Calculated properties

Pd3In in Pm-3m
functional: r²SCAN
interband ε2 (0.5 eV): 31
interband ε2 (0.75 eV): 23
interband ε2 (1 eV): 26
interband ε2 (1.25 eV): 22
interband ε2 (1.5 eV): 33
interband ε2 (2 eV): 25